Calculations on Ir3Mn2La in P6/mmm, no. 191 with r²SCAN yield an interband ε2 (0.5 eV) of 70, an interband ε2 (0.75 eV) of 51, an interband ε2 (1 eV) of 50, an interband ε2 (1.25 eV) of 42, an interband ε2 (1.5 eV) of 36 and an interband ε2 (2 eV) of 27.
With r2SCAN+rVV10, we obtain for La4PSeS2 in P2/m, no. 10 an interband ε2 (0.5 eV) of 34, an interband ε2 (0.75 eV) of 7.8, an interband ε2 (1 eV) of 3.0, an interband ε2 (1.25 eV) of 1.8, an interband ε2 (1.5 eV) of 1.2 and an interband ε2 (2 eV) of 1.3.
With r²SCAN, we obtain for YCu2Ga5 in Immm an interband ε2 (0.5 eV) of 60, an interband ε2 (0.75 eV) of 47, an interband ε2 (1 eV) of 51, an interband ε2 (1.25 eV) of 47, an interband ε2 (1.5 eV) of 43 and an interband ε2 (2 eV) of 40.
With r²SCAN, we obtain for V2CAs MAX phase an interband ε2 (3 eV) of 9.8 and an interband ε2 (5 eV) of 15.
Calculations on Co2Sb3Te in Pm, no. 6 with r²SCAN yield an interband ε2 (0.5 eV) of 14, an interband ε2 (0.75 eV) of 9.9, an interband ε2 (1 eV) of 11, an interband ε2 (1.25 eV) of 15, an interband ε2 (1.5 eV) of 19 and an interband ε2 (2 eV) of 23.
Calculations on Pt5RhTi2 in Pbam, no. 55 with r²SCAN yield an interband ε2 (3 eV) of 30 and an interband ε2 (5 eV) of 7.1.
Calculations on SnGa2Mg5 in I4/mcm, no. 140 with r²SCAN yield an interband ε2 (3 eV) of 14 and an interband ε2 (5 eV) of 2.8.
Calculations on Ni9VGe2 in P4/mmm, no. 123 with r²SCAN yield an interband ε2 (3 eV) of 13 and an interband ε2 (5 eV) of 7.2.
With r²SCAN, we obtain for ZnAuZr in P-6m2, no. 187 an interband ε2 (3 eV) of 11 and an interband ε2 (5 eV) of 6.9.
Calculations on Ir2BaP2 in I4/mmm, no. 139 with r²SCAN yield an interband ε2 (0.5 eV) of 2.9, an interband ε2 (0.75 eV) of 3.9, an interband ε2 (1 eV) of 9.2, an interband ε2 (1.25 eV) of 13, an interband ε2 (1.5 eV) of 12 and an interband ε2 (2 eV) of 10.
Calculations on RuMgSc2 in P4/mmm, no. 123 with r²SCAN yield an interband ε2 (3 eV) of 12 and an interband ε2 (5 eV) of 7.8.
With r²SCAN, we obtain for Ca4PdAu in P4/mmm an interband ε2 (3 eV) of 1.4 and an interband ε2 (5 eV) of 3.3.